SrZrN2 (No. 141) was studied in HSE06, where its theoretical least direct gap equals 0.77 eV, its theoretical band gap with spin-orbit coupling equals 0.70 eV and its theoretical least direct gap with spin-orbit coupling equals 0.72 eV.

Within HSE06, (H3O)NO3 (R3) is found to have a theoretical least direct gap of 5.89 eV.

Within HSE06, Tl2US2Br4 (No. 12) is found to have a theoretical least direct gap of 2.57 eV, a theoretical band gap with spin-orbit coupling of 2.14 eV and a theoretical least direct gap with spin-orbit coupling of 2.27 eV.

Within HSE06, antiperovskite Sr3PbO (Pm-3m) is found to have a theoretical least direct gap of 0.15 eV and a theoretical band gap with spin-orbit coupling of 0.00 eV.

Within HSE06, TlBa2Nb3O10 (No. 123) is found to have a theoretical least direct gap of 3.23 eV, a theoretical band gap with spin-orbit coupling of 2.82 eV and a theoretical least direct gap with spin-orbit coupling of 3.17 eV.

Experiment gives BiO2 (monoclinic, C2/c) an optical gap of 2.0 eV (powder, UV-Vis diffuse reflectance). dibismuth tetroxide (BiO2) (No. 52) was studied in HSE06, where its theoretical least direct gap equals 2.25 eV, its theoretical band gap with spin-orbit coupling equals 2.17 eV and its theoretical least direct gap with spin-orbit coupling equals 2.21 eV.

Sr2HgSbAs (No. 36) was studied in HSE06, where its theoretical least direct gap equals 0.46 eV, its theoretical band gap with spin-orbit coupling equals 0.34 eV and its theoretical least direct gap with spin-orbit coupling equals 0.34 eV.

Zr3SeCl7 (No. 156) was studied in r2SCAN+rVV10, where its theoretical least direct gap equals 0.82 eV.

Within HSE06, CoMnCrO4 (No. 74) is found to have a theoretical least direct gap of 3.00 eV.

Ba2EuPuO6 (No. 14) was studied in HSE06, where its theoretical least direct gap equals 3.12 eV.

C10H6Br2Cl4CuN2 (No. 15) was studied in HSE06, where its theoretical least direct gap equals 3.03 eV.

K2Ba3Cu2Sb2S10 (C2/m) was studied in HSE06, where its theoretical least direct gap equals 2.31 eV, its theoretical band gap with spin-orbit coupling equals 2.24 eV and its theoretical least direct gap with spin-orbit coupling equals 2.30 eV.

NaAg2InF8 (No. 97) was studied in r2SCAN, where its theoretical least direct gap equals 1.38 eV.

Within HSE06, C6H12N2O8 (No. 14) is found to have a theoretical least direct gap of 5.60 eV and a theoretical band gap with spin-orbit coupling of 5.57 eV.

orthorhombic lithium aluminum hexafluoride was studied in HSE06, where its theoretical least direct gap equals 10.70 eV.

CsNaCeO3 (No. 11) was studied in r2SCAN, where its theoretical least direct gap equals 2.53 eV.

Within HSE06, ZnAl4As4Se (No. 160) is found to have a theoretical least direct gap of 2.53 eV.

orthorhombic CaVO3 (Pnma) was studied in GW (G0W0@HSE06), where its theoretical least direct gap equals 1.78 eV, its theoretical band gap with spin-orbit coupling equals 1.70 eV, its quasiparticle weight at valence top equals 0.73 and its quasiparticle weight at conduction bottom equals 0.74.

NaZnAs (No. 129) was studied in HSE06, where its theoretical least direct gap equals 1.22 eV.

Within HSE06, beta-Zr2N2S is found to have a theoretical least direct gap of 2.61 eV, a density of 5.59 g/cm³ and an energy above competing phases of -177 meV/atom.

AuInSe2 (No. 166) was studied in HSE06, where its theoretical least direct gap equals 1.01 eV and its theoretical band gap with spin-orbit coupling equals 0.74 eV.

Within r2SCAN, ordered Na1.5Li0.5PuO3 (No. 12) is found to have a theoretical least direct gap of 1.18 eV.

K2PbTeO6 (R3) was studied in HSE06, where its theoretical least direct gap equals 3.21 eV, its theoretical band gap with spin-orbit coupling equals 3.12 eV and its theoretical least direct gap with spin-orbit coupling equals 3.22 eV.

Ba3UZr2O9 (No. 164) was studied in HSE06, where its theoretical least direct gap equals 1.78 eV.